First-principles data

When SnV2S6 (C2/m) (spins alternating (010) planes) is calculated with DFT (LDA), the largest atomic spin magnetic moment is 0.001 μ_B.
We ran SOGGA on Na₃PuO₄ (Fmmm) and found that its largest atomic spin magnetic moment is 3.298 μ_B.